DFT results

1. tetragonal PdCa$_{2}$SrBa (P4/mmm, tetragonal): DFT (r2SCAN) d ln M/d ln V 0.22, K 22.0 GPa